{"compound": "CaLi2Na2P2", "space_group": "R-3m, #166", "method": "DFT (PBEsol)", "unit-cell volume (hexagonal axes) [Å³]": 402.3, "number of atoms in the cell": 21, "volume per atom [Å³]": 19.15}
{"compound": "Ni2InNbO6", "space_group": "R3", "method": "r²SCAN+U", "cell volume (hexagonal axes) [Å³]": 332.4, "number of atoms in the cell": 30, "volume per atom [Å³]": 11.08}
{"compound": "WIn18N20", "space_group": "P21/m, #11", "method": "DFT (r2SCAN)", "cell volume (78 atoms) [Å³]": 1234}
{"compound": "TeS2", "space_group": "C2, #5", "method": "HSE06+D3(BJ)", "unit-cell volume [Å³]": 151.8, "number of atoms in the cell": 6}
{"compound": "α-cristobalite SiO2", "space_group": "P41212, #92", "method": "rigid-ion Morse (force field)", "unit cell volume (12 atoms) [Å³]": 159.4}
{"compound": "AlBP2", "space_group": "P3m1, #156", "method": "WC", "cell volume V (4 atoms) [Å³]": 63.27, "volume per atom [Å³]": 15.82}
{"compound": "AlGaIn2Se4S2", "space_group": "P1, #1", "method": "PET-OMat-S (machine-learned potential)", "volume of the unit cell [Å³]": 229.3, "number of formula units Z": 1, "volume per atom [Å³]": 22.93}
{"compound": "Ti3Hf5C2N4", "space_group": "P1, #1", "method": "DFT (PBEsol)", "unit cell volume [Å³]": 173.4, "number of formula units Z": 1}